Crystal & Space group & Theory & Result \\
\hline
trigonal GaBNP & P3m1, #156 & PBEsol on HSE06 bands+SOC & isotropically averaged electron mobility μ$_{e}$ at 300 K 1012 cm² V⁻¹ s⁻¹; electron mobility perpendicular to the c axis at 300 K 877.1 cm² V⁻¹ s⁻¹; μ$_{e}$ along c at 300 K 1283 cm² V⁻¹ s⁻¹; average in-plane electron mobility at 300 K (strain plane) 877.1 cm² V⁻¹ s⁻¹; out-of-plane component of the electron mobility μ$_{n}$ under in-plane strain (300 K) 1283 cm² V⁻¹ s⁻¹; directionally averaged hole mobility at 300 K 206.8 cm² V⁻¹ s⁻¹ \\
rhombohedral ZnFe$_{2}$CrO$_{6}$ & R3, #146 & r²SCAN+U & net magnetic moment μ 0.20 Bohr magnetons per atom \\
orthorhombic Cs$_{2}$Be$_{2}$PtSe$_{4}$ & Cmc2$_{1}$, #36 & r²SCAN+rVV10 & volume 25.6 Å^3/atom \\
hexagonal NaTlO & P6$_{3}$mc, #186 & r2SCAN & formation energy -1.05 eV per atom \\